{"compound": "GaAlAsN", "space_group": "#26", "method": "PBEsol", "unit cell volume [Å³]": 127.1, "number of formula units Z": 2, "volume per atom [Å³]": 15.89}
{"compound": "NbW4VC6", "space_group": "#187", "method": "r2SCAN", "unit cell volume [Å³]": 124.9, "number of atoms in the cell": 12}
{"compound": "YNiAl2", "space_group": "#63", "method": "MS2", "volume of the conventional unit cell (16 atoms) [Å³]": 280.2}
{"compound": "PtHf2N2I4", "space_group": "#12", "method": "r2SCAN+D4", "volume of the conventional unit cell (Z = 2) [Å³]": 490.7}
{"compound": "indium tribromide", "space_group": "#12", "method": "r2SCAN+rVV10", "unit cell volume (Z = 4) [Å³]": 494.7}
{"compound": "Al5N2SbP2", "space_group": "#8", "method": "SCAN+rVV10", "volume of the unit cell (Z = 2) [Å³]": 333.2}
{"compound": "HfNiAl5", "space_group": "#123", "method": "LDA", "cell volume V (Z = 1) [Å³]": 108.1}
{"compound": "SrZn11", "space_group": "#141", "method": "r2SCAN", "unit cell volume (Z = 4) [Å³]": 763.2}
{"compound": "GaSb6P2As5", "space_group": "#160", "method": "PET-OMat-S (machine-learned potential)", "unit cell volume (hexagonal axes, Z = 3) [Å³]": 1213}
{"compound": "Mg3H(BH4)5", "space_group": "#9", "method": "r2SCAN", "unit cell volume (116 atoms) [Å³]": 1141}
{"compound": "La2YScO6", "space_group": "#146", "method": "PBE", "unit cell volume (hexagonal axes) [Å³]": 446.9, "number of atoms in the cell": 30}
{"compound": "TaPd2", "space_group": "#71", "method": "vdW-DF-cx", "cell volume V [Å³]": 92.07, "number of formula units Z": 2}